Calculations on tetragonal Ga2ZnCuY (I-4m2, tetragonal) with r²SCAN yield a n(Ga 4s) per atom summed over filled states of 1.2, a centroid of the occupied Ga 4s PDOS (EF = 0) of -6.94 eV, a n(Ga 4p) per atom summed over filled states of 2.8 and a centroid of the occupied Ga 4p PDOS (EF = 0) of -2.86 eV. With r²SCAN, we obtain for monoclinic PbNiZr2 (P21/m, monoclinic) an average DOS within approximately ±0.2 eV of the Fermi level of 0.889 states/eV per atom. With r2SCAN+rVV10, we obtain for rhombohedral UYPb2S6 (R3, rhombohedral) a DOS effective mass md* of the conduction band of 7.6 mₑ, a conduction band effective density of states Nc at 300 K of 5.2e+20 cm⁻³, a ΔE to next CB (same spin) of 0.03 eV, a density of states effective mass of holes of 17 mₑ, an effective density of states in the valence band at 300 K of 1.7e+21 cm⁻³ and a ΔE to next VB (same spin) of 0.13 eV. With r²SCAN, we obtain for trigonal ordered PbGe0.5Sn0.5 (P3m1, trigonal) (biaxial ε∥ = -0.8%, (0001) plane) a min. optical phonon freq. at Γ (imag. as negative) of 20.07 1/cm. Calculations on the Hf_i defect in monoclinic HfI4 (C2/c, monoclinic) with r2SCAN+rVV10 with HSE06 band edges (remark: further charges may be stable) yield a number of unpaired electrons in the +4 charge state of 0.00, a number of unpaired electrons in the +3 charge state of 1, a number of unpaired electrons in the +1 charge state of 1 and a number of unpaired electrons in the -1 charge state of 1. With r2SCAN+rVV10 with HSE06 band edges, we obtain for the Al_Cd defect in defect chalcopyrite Al2CdTe4 (I-4, tetragonal) (at the allowed chemical potentials that minimize its formation energy) a defect formation energy of the +1 charge state for EF at the valence band edge of -1.21 eV, a defect formation energy of the 0 charge state for EF at the valence band edge of 1.16 eV and a defect formation energy of the -1 charge state for EF at the valence band edge of 3.24 eV. Calculations on perovskite FeYO3 with r2SCAN+U, with HSE06's ε∞ yield a highest phonon frequency at Γ with the non-analytical term correction of 672 1/cm. Calculations on ZnCr2(PO4)2 (C2/c) with r2SCAN+U shifted to the HSE06 gap yield a refractive index in the long-wavelength limit of 1.71, an optical permittivity ε_opt of 2.92, a real refractive index (589 nm) of 1.73, a long-wavelength Δn of 0.022, a birefringence (λ = 589 nm) of 0.022 and an Abbe's number of 51. With AM05, we obtain for cubic GaRhRuGe (F-43m, cubic) a min. optical phonon freq. at Γ (imag. as negative) of 180.8 1/cm. Calculations on tetragonal Pt3RhY2Ge4 (P-4m2, tetragonal) with r²SCAN yield a density of electronic states at εF of 0.49 per eV per atom. Calculations on orthorhombic CoTa5 (Cmmm, orthorhombic) with r²SCAN yield an interband contribution to ε2 at 0.5 eV of 93, an interband contribution to ε2 at 0.75 eV of 55, an interband contribution to ε2 at 1 eV of 42, an interband contribution to ε2 at 1.25 eV of 32, an interband contribution to ε2 at 1.5 eV of 28 and an interband contribution to ε2 at 2 eV of 21. Calculations on trigonal FeCl3 (P312, trigonal) with r2SCAN+U+rVV10 yield a maximum integrated spin magnetization within an atomic sphere of 4.06 Bohr magnetons. Measurements on FeCl3 (rhombohedral) find an ordered moment of 4.3 μB (for Fe, neutron diffraction). With r2SCAN+U, we obtain for TiTa2O6 (P42/mnm) an energy above hull (E_hull) of 18 meV/atom, a density of 7.92 g/cm^3 and a formation energy per atom including spin-orbit coupling of -3.135 eV/atom. With r²SCAN, we obtain for delta-SrSiO3 a hole effective mass in the Fröhlich model of 5.2 mₑ and an electron Fröhlich mass of 0.48 mₑ. Calculations on tetragonal BaCuAmO5B (P4bm, tetragonal) with r2SCAN shifted to the HSE06 gap yield a calculated absorption edge offset above Eg of 0.13 eV, a direct absorption onset at α = 10 μm⁻¹ of 2.66 eV, an α_direct at λ = 589 nm of 0.00 per μm and an ideal solar cell efficiency for a 0.5 μm thick absorber with direct absorption only of 10.9 %. With r2SCAN+rVV10, we obtain for a two-dimensional (2D) nanosheet of ZnPbSe2 (180°-twisted bilayer, Se-on-Se stacking) an average DOS within approximately ±0.2 eV of the Fermi level of 0.335 states/eV per atom and a bilayer E_bind per unit area of 0.459 J/m^2. With r²SCAN, we obtain for BaNiPtIn2 (P4/nmm) a n(In 5s) per atom summed over filled states of 1.4, a centroid of the occupied In 5s PDOS (EF = 0) of -5.61 eV, a n(In 5p) per atom summed over filled states of 2.3 and a centroid of the occupied In 5p PDOS (EF = 0) of -2.70 eV. Calculations on monoclinic SnRbCsBrCl3I2 (C2, monoclinic) with GW (G0W0 from HSE06) yield a calculated Eg of 4.04 eV. Calculations on monoclinic Ga5In4Zn (C2, monoclinic) with r²SCAN yield a worst-axis resistivity scaling figure of merit ρ0 × λ of 12.5 ×10⁻¹⁶ Ω m². Calculations on cubic SnFe4Nb (F-43m, cubic) with r²SCAN yield an interband contribution to ε2 at 0.5 eV of 45, an interband contribution to ε2 at 0.75 eV of 46, an interband contribution to ε2 at 1 eV of 65, an interband contribution to ε2 at 1.25 eV of 46, an interband contribution to ε2 at 1.5 eV of 40 and an interband contribution to ε2 at 2 eV of 29. Calculations on orthorhombic Ga2NiCe (Cmmm, orthorhombic) with r²SCAN yield a total magnetic moment per atom of 0.00 μB/atom. With r²SCAN, we obtain for monoclinic GaCoLa3 (C2/m, monoclinic) a n(La 5d) per atom summed over filled states of 2.3, a centroid of the occupied La 5d PDOS (EF = 0) of -1.55 eV, a n(La 4f) per atom summed over filled states of 0.2, a centroid of the occupied La 4f PDOS (EF = 0) of -1.25 eV, a n(Co 3d) per atom summed over filled states of 7.9 and a centroid of the occupied Co 3d PDOS (EF = 0) of -1.77 eV. With r²SCAN, we obtain for NiRh4Ge2 (R-3m) a spectral width of the hyperbolic regime of 0.00 eV and a ⟨ε2^inter⟩ (800–2500 nm) of 42. Calculations on the Si_Al defect in tetragonal AlZn2AgSe4 (I-42m, tetragonal) (at the allowed chemical potentials that minimize its formation energy) with r2SCAN with HSE06 band edges (remark: further charges may be stable) yield a defect formation energy of the +1 charge state for EF at the valence band edge of -0.72 eV and a defect formation energy of the -1 charge state for EF at the valence band edge of 3.80 eV.